First-principles data

| Formula | Space group | Theory | Result |
|---|---|---|---|
| H2Al2TeSeO10 | C2, #5 | SevenNet-0+D3(BJ) (machine-learned potential) | unit cell volume (Z = 2) 357.8 Å³ |
| TiWGe | I4mm, #107 | optB88-vdW | unit cell volume 94.38 Å³; number of formula units Z 2 |
| Zn2SiO4 | I-42m, #121 | BEEF-vdW | unit cell volume (Z = 2) 181.3 Å³ |
| RuPd7 | P63/mmc, #194 | DFT (r2SCAN) | unit cell volume 240.2 Å³; number of formula units Z 2 |